Simulation summary

Ga<sub>2</sub>CuRh<sub>3</sub> (space group P-3m1) / DFT-r2SCAN / N(E<sub>F</sub>): 0.44 per eV per atom
Ga<sub>3</sub>LiCa (space group I-4m2) / OFR2 / E<sub>form</sub>: -0.45 eV atom⁻¹
MoTi<sub>2</sub>Ge<sub>2</sub>Si<sub>4</sub> (space group C222) / SCAN / near-Fermi-level density of states (DOS, window half-width ≈ 0.2 eV): 0.288 states/eV per atom
BaS<sub>4</sub>O<sub>13</sub> (space group C2/c) / DFT-r2SCAN / specific heat c<sub>v</sub> at 298 K: 0.608 J/g·K
GaAg<sub>2</sub>Ba<sub>2</sub> (space group C2/m) / DFT-r2SCAN / ratio of bulk to shear moduli (K/G): 2.72 / speed of longitudinal sound waves: 2.71 km s⁻¹ / transverse wave speed c<sub>T</sub>: 1.35 km s⁻¹ / average elastic wave velocity v<sub>m</sub>: 1.51 km s⁻¹ / T<sub>D</sub>: 141 K / amorphous limit of the lattice thermal conductivity: 0.30 W/m-K
C<sub>13</sub>H<sub>11</sub>Cl<sub>2</sub>N<sub>3</sub>O<sub>3</sub> (space group P2<sub>1</sub>) / r2SCAN+rVV10 shifted to the HSE06 gap / refractive index at 589 nm in a direction 23° from the a axis: 1.58 / refractive index n<sub>b</sub> at 589 nm: 2.00 / refractive index (589 nm, 28° from c): 2.31
MnFe<sub>2</sub> (space group Cmcm) / PBEsol+DMFT / largest persistent d-electron local moment in the paramagnet: 0.652 μB / maximum equal-time d-shell moment: 2.137 μB / ratio of the quasiparticle effective mass to the band mass: 1.811
InPdNiSc (space group F-43m) / MACE-MPA-0 (machine-learned potential) / E<sub>form</sub>: -0.61 eV atom⁻¹
CuFeLaSi<sub>2</sub> (space group I-4m2) / DFT-r2SCAN / net magnetic moment μ: 0.00 Bohr magnetons per atom
Hf2CSb (space group P63/mmc) / HISS (remark: without LO-TO splitting) / highest-frequency Γ mode without LO–TO splitting: 586 cm-1
FeCa<sub>2</sub>TeO<sub>6</sub> (space group P-1) / r2SCAN+U / ratio of bulk to shear moduli (K/G): 2.66 / speed of longitudinal sound waves: 6.46 km s⁻¹ / transverse wave speed c<sub>T</sub>: 3.23 km s⁻¹ / average elastic wave velocity v<sub>m</sub>: 3.63 km s⁻¹ / T<sub>D</sub>: 470 K / amorphous limit of the lattice thermal conductivity: 1.4 W/m-K
ThGeS (space group I4/mmm) / DFT-r2SCAN / real part ε<sub>1</sub> of the complex permittivity for 633 nm light: 6.9 / imaginary permittivity ε″ at 633 nm: 8.7